DFT results

| crystal | symmetry | theory | remark | result |
|---|---|---|---|---|
| a-Te-Se-Ge (39 at.% Se and 11 at.% Ge, balance Te) | - | r2SCAN with HSE06's shift | a learned potential made the glass | n at 1550 nm 3.671 |
| TlAg2RhCl8 | No. 10 | r2SCAN+rVV10 shifted to the HSE06 gap | - | index of refraction at 589 nm along a principal axis tilted 43° from a 2.66; refractive index for 589 nm light polarised parallel to the b-axis 2.89; 589 nm refractive index for polarization 46° off the c-axis 3.87 |